{"formula": "RbNa2BO3", "sg": "Pmmn", "case": "interstitial H, in the growth that favours it most", "xc": "r2SCAN with HSE06 band edges", "formation energy in the +1 charge state with the Fermi level at the valence band maximum [eV]": -0.63, "formation energy in the 0 charge state with the Fermi level at the valence band maximum [eV]": 2.27, "formation energy in the -1 charge state with the Fermi level at the valence band maximum [eV]": 5.70}
{"formula": "Ba2Bi2O7", "sg": "Imma", "case": "hydrogen at an interstitial site, chemical potentials set by the host's decomposition products", "xc": "r2SCAN with HSE06 band edges", "formation energy in the +1 charge state with the Fermi level at the valence band maximum [eV]": -1.23}
{"formula": "Y4Ga2O9", "sg": "P2_1/c", "case": "gallium monovacancy, Wyck. 4e, frac. coords 0.09 0.67 0.39, defect's lowest-energy growth limit", "xc": "r2SCAN with HSE06 band edges", "remark": "further charges may be stable", "formation energy in the +3 charge state with the Fermi level at the valence band maximum [eV]": 0.75, "formation energy in the +2 charge state with the Fermi level at the valence band maximum [eV]": 1.66, "formation energy in the +1 charge state with the Fermi level at the valence band maximum [eV]": 2.61, "formation energy in the 0 charge state with the Fermi level at the valence band maximum [eV]": 4.26, "formation energy in the -1 charge state with the Fermi level at the valence band maximum [eV]": 6.22, "formation energy in the -2 charge state with the Fermi level at the valence band maximum [eV]": 8.50}
{"formula": "Al5C3N", "sg": "P6_3mc", "case": "silicon at the nitrogen position, defect formation energy minimized over growth conditions", "xc": "r2SCAN with HSE06 band edges", "remark": "further charges may be stable", "formation energy in the 0 charge state with the Fermi level at the valence band maximum [eV]": 3.55, "formation energy in the -1 charge state with the Fermi level at the valence band maximum [eV]": 3.82}
{"formula": "Ba2Cu2Cd2S5", "sg": "C2/m", "case": "copper monovacancy, defect formation energy minimized over growth conditions", "xc": "r2SCAN with HSE06 band edges", "remark": "further charges may be stable", "formation energy in the +1 charge state with the Fermi level at the valence band maximum [eV]": 1.47, "formation energy in the 0 charge state with the Fermi level at the valence band maximum [eV]": 0.93, "formation energy in the -1 charge state with the Fermi level at the valence band maximum [eV]": 1.14}
{"formula": "BaZrO3", "sg": "I4/mcm", "case": "chlorine at the oxygen position, Wyckoff position 4a at (0, 0, 0.25), chemical potentials most favourable to the defect", "xc": "r2SCAN with HSE06 band edges", "remark": "further charges may be stable", "formation energy in the 0 charge state with the Fermi level at the valence band maximum [eV]": 3.29}
{"formula": "Sr4Bi2O9", "sg": "P2_1/c", "case": "nitrogen at the oxygen position, Wyckoff 4e, x = 0.23, y = 0.54, z = 0.47, equilibrated with the competing phases the compound would decompose into", "xc": "r2SCAN with HSE06 band edges", "formation energy in the +3 charge state with the Fermi level at the valence band maximum [eV]": -0.83, "formation energy in the +2 charge state with the Fermi level at the valence band maximum [eV]": 0.14, "formation energy in the +1 charge state with the Fermi level at the valence band maximum [eV]": 2.45, "formation energy in the 0 charge state with the Fermi level at the valence band maximum [eV]": 4.77, "formation energy in the -1 charge state with the Fermi level at the valence band maximum [eV]": 6.70}
{"formula": "Sb2O3", "sg": "Pccn", "case": "interstitial Sb, in the growth that favours it most", "xc": "r2SCAN with HSE06 band edges", "formation energy in the +3 charge state with the Fermi level at the valence band maximum [eV]": -2.57, "formation energy in the +1 charge state with the Fermi level at the valence band maximum [eV]": 1.32, "formation energy in the 0 charge state with the Fermi level at the valence band maximum [eV]": 3.97, "formation energy in the -1 charge state with the Fermi level at the valence band maximum [eV]": 5.56, "formation energy in the -2 charge state with the Fermi level at the valence band maximum [eV]": 7.84, "formation energy in the -3 charge state with the Fermi level at the valence band maximum [eV]": 9.68}
{"formula": "ordered Cd0.5Zn0.5Se", "sg": "P3m1", "case": "aluminum at the zinc position, defect formation energy minimized over growth conditions", "xc": "r2SCAN+rVV10 with HSE06 band edges", "formation energy in the +1 charge state with the Fermi level at the valence band maximum [eV]": -1.17, "formation energy in the 0 charge state with the Fermi level at the valence band maximum [eV]": 0.57}
{"formula": "Sc2S3", "sg": "C2/m", "case": "sulfur monovacancy, Wyckoff position 4i (0.26, 0, 0.76), at the chemical potential limit that most favours the defect", "xc": "r2SCAN with HSE06 band edges", "remark": "further charges may be stable", "formation energy in the +2 charge state with the Fermi level at the valence band maximum [eV]": -1.19, "formation energy in the +1 charge state with the Fermi level at the valence band maximum [eV]": 0.67, "formation energy in the 0 charge state with the Fermi level at the valence band maximum [eV]": 2.57}
{"formula": "half-Heusler ScAuSn", "sg": "F-43m", "case": "Zr on Sc's site, in the growth that favours it most", "xc": "r2SCAN with HSE06 band edges", "formation energy in the +1 charge state with the Fermi level at the valence band maximum [eV]": -0.11, "formation energy in the 0 charge state with the Fermi level at the valence band maximum [eV]": 0.18}
{"formula": "CdInPSe", "sg": "R3m", "case": "Y on Cd's site, in the growth that favours it most", "xc": "r2SCAN+rVV10 with HSE06 band edges", "formation energy in the +1 charge state with the Fermi level at the valence band maximum [eV]": 0.17, "formation energy in the 0 charge state with the Fermi level at the valence band maximum [eV]": 1.52}
{"formula": "Ti2Rh2SbAs", "sg": "Pm", "case": "tellurium at the arsenic position, 1b (0.62 0.5 0.37), allowed μi giving the lowest defect E_form", "xc": "r2SCAN with HSE06 band edges", "formation energy in the +1 charge state with the Fermi level at the valence band maximum [eV]": -0.74, "formation energy in the 0 charge state with the Fermi level at the valence band maximum [eV]": 0.74}
{"formula": "Sn3F8", "sg": "P2_1/c", "case": "chlorine at the fluorine position, Wyck. 4e, frac. coords 0.31 0.04 0.14, defect's lowest-energy growth limit", "xc": "r2SCAN+rVV10 with HSE06 band edges", "remark": "further charges may be stable", "formation energy in the 0 charge state with the Fermi level at the valence band maximum [eV]": 0.50}
{"formula": "Ba3Ca2Si2N6", "sg": "C2/c", "case": "Cr on Ca's site, in the growth that favours it most", "xc": "r2SCAN with HSE06 band edges", "remark": "further charges may be stable", "formation energy in the -2 charge state with the Fermi level at the valence band maximum [eV]": 8.05}
{"formula": "ordered BeTe0.5S0.5", "sg": "I-42d", "case": "hydrogen at an interstitial site, defect formation energy minimized over growth conditions", "xc": "r2SCAN with HSE06 band edges", "formation energy in the +1 charge state with the Fermi level at the valence band maximum [eV]": 1.13, "formation energy in the -1 charge state with the Fermi level at the valence band maximum [eV]": 3.65}
{"formula": "B-type Sc2O3", "sg": "C2/m", "case": "interstitial scandium, defect formation energy minimized over growth conditions", "xc": "r2SCAN with HSE06 band edges", "formation energy in the +3 charge state with the Fermi level at the valence band maximum [eV]": -8.97, "formation energy in the +2 charge state with the Fermi level at the valence band maximum [eV]": -5.17, "formation energy in the 0 charge state with the Fermi level at the valence band maximum [eV]": 4.20}
{"formula": "K2Zn(H2P2O7)2·2H2O", "sg": "P-1", "case": "neodymium at the zinc position, defect formation energy minimized over growth conditions", "xc": "r2SCAN with HSE06 band edges", "formation energy in the +1 charge state with the Fermi level at the valence band maximum [eV]": -1.26, "formation energy in the 0 charge state with the Fermi level at the valence band maximum [eV]": 4.67, "formation energy in the -1 charge state with the Fermi level at the valence band maximum [eV]": 8.94, "formation energy in the -2 charge state with the Fermi level at the valence band maximum [eV]": 16.43}
{"formula": "Ca2PdO4", "sg": "Pbam", "case": "palladium antisite on the calcium site, chemical potentials set by the host's decomposition products", "xc": "r2SCAN with HSE06 band edges", "remark": "further charges may be stable", "formation energy in the +2 charge state with the Fermi level at the valence band maximum [eV]": -0.95, "formation energy in the +1 charge state with the Fermi level at the valence band maximum [eV]": -0.65, "formation energy in the 0 charge state with the Fermi level at the valence band maximum [eV]": 0.72}
{"formula": "β-V2O5", "sg": "P21/m", "case": "Ti on V's site, site 2e at 0.2 0.25 0.4, in equilibrium with the phases into which the crystal would decompose", "xc": "r2SCAN+rVV10 with HSE06 band edges", "formation energy in the -1 charge state with the Fermi level at the valence band maximum [eV]": 2.86}
{"formula": "Ca2Ti3O8", "sg": "C2/m", "case": "lanthanum at the calcium position, defect formation energy minimized over growth conditions", "xc": "r2SCAN with HSE06 band edges", "remark": "further charges may be stable", "formation energy in the +1 charge state with the Fermi level at the valence band maximum [eV]": -3.60}
{"formula": "ilmenite-type ZnGeO3", "sg": "R-3", "case": "Ge vacancy, in the growth that favours it most", "xc": "r2SCAN with HSE06 band edges", "formation energy in the +1 charge state with the Fermi level at the valence band maximum [eV]": 5.22, "formation energy in the 0 charge state with the Fermi level at the valence band maximum [eV]": 7.04, "formation energy in the -3 charge state with the Fermi level at the valence band maximum [eV]": 13.89, "formation energy in the -4 charge state with the Fermi level at the valence band maximum [eV]": 16.97}
{"formula": "stibiocolumbite (NbSbO4)", "case": "promethium at the antimony position, defect formation energy minimized over growth conditions", "xc": "r2SCAN with HSE06 band edges", "formation energy in the 0 charge state with the Fermi level at the valence band maximum [eV]": 0.74}
{"formula": "LiBaAs", "sg": "P-6m2", "case": "barium antisite on the lithium site, defect formation energy minimized over growth conditions", "xc": "r2SCAN+rVV10 with HSE06 band edges", "formation energy in the +1 charge state with the Fermi level at the valence band maximum [eV]": 0.79, "formation energy in the 0 charge state with the Fermi level at the valence band maximum [eV]": 2.01, "formation energy in the -1 charge state with the Fermi level at the valence band maximum [eV]": 3.45}